Computed values

## Ca4GeSe5 [I4]
r2SCAN and r2SCAN+rVV10 results
remark: signs depend on the cell's orientation
Pockels coefficient (r33): -12.0 pm/V
Pockels coefficient (r51): -4.72 pm/V
Pockels coefficient (r13): -1.32 pm/V
Pockels coefficient (r41): 0.59 pm/V